NpPbTl2F8 (I-4m2) by r²SCAN => energy above the convex hull 20 meV atom⁻¹, cohesive energy Ec 4.48 eV/atom, mass per unit volume 7.72 g/cm3, heat of formation with spin-orbit effects included -2.885 eV/atom
RhSb2 (P21/c) by r²SCAN => energy above the convex hull 0.0 meV atom⁻¹, cohesive energy Ec 4.01 eV/atom, mass per unit volume 8.65 g/cm3, heat of formation with spin-orbit effects included -0.500 eV/atom [measured: density 8.89 g/cm³ (X-ray)]
PdCs2BrCl3 (Amm2) by r²SCAN+rVV10 => energy above the convex hull 12 meV atom⁻¹, cohesive energy Ec 3.24 eV/atom, mass per unit volume 3.58 g/cm3
C9H16O (P3_1) by r²SCAN+rVV10 => energy above the convex hull 115 meV atom⁻¹, cohesive energy Ec 4.40 eV/atom, mass per unit volume 1.21 g/cm3
InTlRbCl3 (C2/m) by r²SCAN+rVV10 => energy above the convex hull 78 meV atom⁻¹, cohesive energy Ec 3.09 eV/atom, mass per unit volume 4.46 g/cm3, heat of formation with spin-orbit effects included -1.430 eV/atom
InTl3Rb2Cl6 (C2/m) by r²SCAN+rVV10 => energy above the convex hull 56 meV atom⁻¹, cohesive energy Ec 3.10 eV/atom, mass per unit volume 4.66 g/cm3, heat of formation with spin-orbit effects included -1.451 eV/atom
C5NCl5 (Pc) by r²SCAN+rVV10 => energy above the convex hull 77 meV atom⁻¹, cohesive energy Ec 4.65 eV/atom, mass per unit volume 2.12 g/cm3
β-OsP4 by r²SCAN => energy above the convex hull 0.0 meV atom⁻¹, cohesive energy Ec 4.80 eV/atom, mass per unit volume 6.66 g/cm3, heat of formation with spin-orbit effects included -0.456 eV/atom [measured: density 6.73 g/cm³ (h (triclinic), 298 K, X-ray density)]
ZnCsO (Immm) by r²SCAN+rVV10 => energy above the convex hull 33 meV atom⁻¹, cohesive energy Ec 2.99 eV/atom, mass per unit volume 4.41 g/cm3
V2ThPbO8 (I-4m2) by r²SCAN => energy above the convex hull 0.0 meV atom⁻¹, cohesive energy Ec 6.22 eV/atom, mass per unit volume 6.16 g/cm3, heat of formation with spin-orbit effects included -2.790 eV/atom
Zr2OS3 (C2/m) by r²SCAN => energy above the convex hull 81 meV atom⁻¹, cohesive energy Ec 6.06 eV/atom, mass per unit volume 4.30 g/cm3
HgHF3 (P2_1/c) by r²SCAN => energy above the convex hull 23 meV atom⁻¹, cohesive energy Ec 2.69 eV/atom, mass per unit volume 6.94 g/cm3, heat of formation with spin-orbit effects included -1.592 eV/atom
IrPTe (Pca2_1) by r²SCAN => energy above the convex hull 5 meV atom⁻¹, cohesive energy Ec 4.84 eV/atom, mass per unit volume 10.4 g/cm3, heat of formation with spin-orbit effects included -0.566 eV/atom
In2Zn3S6 (P3m1) by r²SCAN+rVV10 => energy above the convex hull 78 meV atom⁻¹, cohesive energy Ec 3.43 eV/atom, mass per unit volume 4.38 g/cm3 [measured: In2Zn3S6 (hexagonal): density 4.31 g/cm³ (calculated from lattice parameters)]
Ag2SrSiSe3S (P1) by r²SCAN+rVV10 => energy above the convex hull 17 meV atom⁻¹, cohesive energy Ec 3.94 eV/atom, mass per unit volume 5.23 g/cm3
Ga2MgSiN4 (I-42m) by r²SCAN => energy above the convex hull 29 meV atom⁻¹, cohesive energy Ec 4.88 eV/atom, mass per unit volume 4.70 g/cm3
NiBi4S7 (C2/m) by r²SCAN => energy above the convex hull 28 meV atom⁻¹, cohesive energy Ec 3.28 eV/atom, mass per unit volume 6.43 g/cm3, heat of formation with spin-orbit effects included -0.303 eV/atom
ReAcRb2N4 (Pmn2_1) by r²SCAN => energy above the convex hull 13 meV atom⁻¹, cohesive energy Ec 4.66 eV/atom, mass per unit volume 6.07 g/cm3, heat of formation with spin-orbit effects included -0.686 eV/atom
As2Te3O11 (P-1) by r²SCAN+rVV10 => energy above the convex hull 0.0 meV atom⁻¹, cohesive energy Ec 4.01 eV/atom, mass per unit volume 5.07 g/cm3, heat of formation with spin-orbit effects included -1.189 eV/atom
MnCd3S4 (P-43m) by r²SCAN+rVV10 => energy above the convex hull 13 meV atom⁻¹, cohesive energy Ec 3.32 eV/atom, mass per unit volume 4.48 g/cm3
HfCaO3 (Imma) by r²SCAN => energy above the convex hull 25 meV atom⁻¹, cohesive energy Ec 7.02 eV/atom, mass per unit volume 6.88 g/cm3, heat of formation with spin-orbit effects included -3.626 eV/atom [measured: HfCaO3 (Pnma): formation enthalpy -433 kcal/mol (298 K)]
C20H30Cl2O2P2Pt (P-1) by r²SCAN+rVV10 => energy above the convex hull 99 meV atom⁻¹, cohesive energy Ec 4.56 eV/atom, mass per unit volume 1.94 g/cm3, heat of formation with spin-orbit effects included -0.247 eV/atom
CaO (P6_3/mmc) by r²SCAN => energy above the convex hull 54 meV atom⁻¹, cohesive energy Ec 5.63 eV/atom, mass per unit volume 3.38 g/cm3 [measured: CaO (cubic, Fm-3m): cohesive energy 5.5045 eV per atom (0 K); CaO (lime, cubic, Fm-3m): density 3.3 g/cm³]
C18H14CuN8 (P-1) by r²SCAN+rVV10 => energy above the convex hull 297 meV atom⁻¹, cohesive energy Ec 5.10 eV/atom, mass per unit volume 1.55 g/cm3